DFT results

| crystal | symmetry | method | result |
|---|---|---|---|
| CaNiAl9 | P6_3/mmc, hexagonal | r2SCAN meta-GGA | mean Bader charge (Ca) 1.37 e; mean Bader charge (Ni) -4.35 e; mean Bader charge (Al) 0.33 e |
| Sc2Mg3Cu2 | Cmmm, orthorhombic | r2SCAN meta-GGA | interband ε2 (3 eV) 7.7; interband ε2 (5 eV) 4.2 |